| Formula | Space group | Functional | Result |
|---|---|---|---|
| In5As2Sb3 | Imm2 | r²SCAN | unit cell volume 648.0 Å³; number of formula units Z 2 |
| ordered CsAuZnTe1.5Se0.5 | Cm | PET-MAD-S 1.6 (machine-learned potential) | conventional cell volume 669.4 Å³; number of atoms in the cell 20 |